Calculated properties

r²SCAN+rVV10 shifted to the HSE06 gap predicts that CsKAgSb [P2$_{1}$/m] has a refractive index n (λ → ∞) of 2.62, an ion-clamped dielectric constant of 6.85, a real refractive index (589 nm) of 3.49, a double refraction at long wavelengths of 0.371, a birefringence at 589 nm of 1.416 and a lowest photon energy with direct absorption coefficient α$_{dir}$ ≥ 1 μm⁻¹ of 2.04 eV. r²SCAN+rVV10 shifted to the HSE06 gap gives Ba2CdCl6 [P21/c] a refractive index n (λ → ∞) of 1.78, an ion-clamped dielectric constant of 3.18, a real refractive index (589 nm) of 1.81, a double refraction at long wavelengths of 0.024, a birefringence at 589 nm of 0.026 and an Abbe value of 42. r²SCAN shifted to the HSE06 gap + spin-orbit coupling gives Ba4BiAsI2 [P2/m, monoclinic] a refractive index n (λ → ∞) of 2.54, an ion-clamped dielectric constant of 6.44, a real refractive index (589 nm) of 2.80, a double refraction at long wavelengths of 0.044, a birefringence at 589 nm of 0.150 and a lowest photon energy with direct absorption coefficient α$_{dir}$ ≥ 1 μm⁻¹ of 1.18 eV. r²SCAN shifted to the HSE06 gap gives Ba$_{3}$MgSb$_{2}$O$_{9}$ [P-3m1] a refractive index n (λ → ∞) of 1.98, an ion-clamped dielectric constant of 3.93, a real refractive index (589 nm) of 2.04, a double refraction at long wavelengths of 0.015, a birefringence at 589 nm of 0.023 and a lowest photon energy with direct absorption coefficient α$_{dir}$ ≥ 1 μm⁻¹ of 2.92 eV. r²SCAN shifted to the HSE06 gap gives AgCrTiS$_{4}$ [P2] a refractive index n (λ → ∞) of 3.33, an ion-clamped dielectric constant of 11.1, a real refractive index (589 nm) of 3.93, a double refraction at long wavelengths of 0.376, a birefringence at 589 nm of 0.881 and a lowest photon energy with direct absorption coefficient α$_{dir}$ ≥ 1 μm⁻¹ of 1.36 eV. r²SCAN+U shifted to the HSE06 gap predicts that Rb$_{3}$Cd$_{2}$MnF$_{9}$ [P-3m1] has a refractive index n (λ → ∞) of 1.51, an ion-clamped dielectric constant of 2.29, a real refractive index (589 nm) of 1.52, a double refraction at long wavelengths of 0.000, a birefringence at 589 nm of 0.000 and an Abbe value of 62. r²SCAN shifted to the HSE06 gap predicts that SrGeN$_{2}$ [C2/c] has a refractive index n (λ → ∞) of 2.21, an ion-clamped dielectric constant of 4.89, a real refractive index (589 nm) of 2.28, a double refraction at long wavelengths of 0.028, a birefringence at 589 nm of 0.029 and an Abbe value of 26. r²SCAN+rVV10 shifted to the HSE06 gap predicts that K$_{2}$SrCl$_{4}$ [Pbam] has a refractive index n (λ → ∞) of 1.59, an ion-clamped dielectric constant of 2.51, a real refractive index (589 nm) of 1.60, a double refraction at long wavelengths of 0.006, a birefringence at 589 nm of 0.007 and an Abbe value of 50.